Calculated properties

Within r2SCAN meta-GGA, the (010) facet of CaLa₂SnO₆ (P2₁/c) is found to have an adsorption energy of whole H2 in r2SCAN of -0.14 eV.